Simulation summary

Compound  Symmetry  Theory  Result
Ca₃Al₂Ge₃  Cmcm  DFT-LDA  volume of the unit cell (Z = 4) 677.4 Å³
BeMnF3  Pm-3m  r2SCAN+U  volume of the unit cell 51.55 Å³; number of formula units Z 1
ScAuSn5  P4/mmm  HSE  volume of the unit cell (Z = 1) 176.0 Å³
YSn3  Pm-3m  DFT-LDA  volume of the unit cell 97.31 Å³; number of formula units Z 1
Pt4Se3S  Pm-3m  r²SCAN  volume of the unit cell (8 atoms) 140.4 Å³; volume per atom 17.55 Å³
RbO₃I  R3m  MACE-MPA-0 (machine-learned potential)  volume of the unit cell (hexagonal axes, 15 atoms) 300.9 Å³
ScZr₉In₂  P4/mmm  r²SCAN  volume of the unit cell 272.6 Å³; number of formula units Z 1; volume per atom 22.72 Å³
nickel selenide  P4₂/mmc  AM05  volume of the unit cell 73.16 Å³; number of formula units Z 2